Q: What does r2SCAN+rVV10 give for C22H20B2F8N4 (space group P-1)?
A: The energy above the ground-state hull is 171 meV atom⁻¹, the cohesive energy of the solid is 5.16 eV atom⁻¹ and the ρ is 1.65 g cm⁻³.

Q: What does r2SCAN+rVV10 give for TaI2Br3 (space group Pmmn)?
A: The energy above the ground-state hull is 63 meV atom⁻¹, the cohesive energy of the solid is 3.39 eV atom⁻¹, the ρ is 4.66 g cm⁻³ and the formation energy per atom including spin-orbit coupling is -0.776 eV atom⁻¹.

Q: What does r2SCAN give for CaIn2S4 (space group P4122)?
A: The energy above the ground-state hull is 33 meV atom⁻¹, the cohesive energy of the solid is 3.89 eV atom⁻¹ and the ρ is 3.90 g cm⁻³.
Measurements on CaIn2S4 (spinel, Fd-3m) find a density of 4.1 g/cm³.

Task: estimate the r2SCAN+rVV10 result for Bi2Se4Sn (space group R-3m).
Answer: energy above the ground-state hull 10 meV atom⁻¹, cohesive energy of the solid 3.21 eV atom⁻¹, ρ 7.11 g cm⁻³ and formation energy per atom including spin-orbit coupling -0.367 eV atom⁻¹

Q: What does r2SCAN give for HLa2NTe (space group I-4m2)?
A: The energy above the ground-state hull is 0.0 meV atom⁻¹, the cohesive energy of the solid is 5.04 eV atom⁻¹, the ρ is 6.34 g cm⁻³ and the formation energy per atom including spin-orbit coupling is -1.591 eV atom⁻¹.

Q: What does r2SCAN+rVV10 give for Ca2S6Tl2U (space group C2/m)?
A: The energy above the ground-state hull is 60 meV atom⁻¹, the cohesive energy of the solid is 4.56 eV atom⁻¹, the ρ is 5.04 g cm⁻³ and the formation energy per atom including spin-orbit coupling is -1.490 eV atom⁻¹.

Task: estimate the r2SCAN+rVV10 result for CsNbSe4Tl2 (space group I222).
Answer: energy above the ground-state hull 70 meV atom⁻¹, cohesive energy of the solid 3.73 eV atom⁻¹, ρ 5.65 g cm⁻³ and formation energy per atom including spin-orbit coupling -0.817 eV atom⁻¹

Task: estimate the r2SCAN result for La2N5TiV (space group Cmc21).
Answer: energy above the ground-state hull 27 meV atom⁻¹, cohesive energy of the solid 6.12 eV atom⁻¹ and ρ 6.04 g cm⁻³

Task: estimate the r2SCAN+rVV10 result for Cr3RbTe5 (space group C2/m).
Answer: energy above the ground-state hull 0.0 meV atom⁻¹, cohesive energy of the solid 3.36 eV atom⁻¹, ρ 5.78 g cm⁻³ and formation energy per atom including spin-orbit coupling -0.621 eV atom⁻¹

Q: What does r2SCAN+U give for NiP2TeO8 (space group P21/m)?
A: The energy above the ground-state hull is 48 meV atom⁻¹, the ρ is 4.30 g cm⁻³ and the formation energy per atom including spin-orbit coupling is -1.913 eV atom⁻¹.

Q: What does r2SCAN+rVV10 give for 2H-CrSe2?
A: The energy above the ground-state hull is 150 meV atom⁻¹, the cohesive energy of the solid is 3.60 eV atom⁻¹ and the ρ is 5.75 g cm⁻³.

Task: estimate the r2SCAN+U result for H2O10P3V (space group P21/c).
Answer: energy above the ground-state hull 0.0 meV atom⁻¹ and ρ 2.72 g cm⁻³